Ba2I6V (space group P21/c, No. 14) was studied in r2SCAN+U+rVV10, where its mean atoms-in-molecules (AIM) basin volume for Ba equals 28.3 Å³, its mean atoms-in-molecules (AIM) basin volume for V equals 13.5 Å³ and its mean atoms-in-molecules (AIM) basin volume for I equals 47.3 Å³. Within r2SCAN+rVV10, the α-MoB(001)/c-BN(100) interface is found to have a shortest interatomic distance across the interface of 1.52 angstrom and an interface dipole potential step ΔV of 0.71 eV.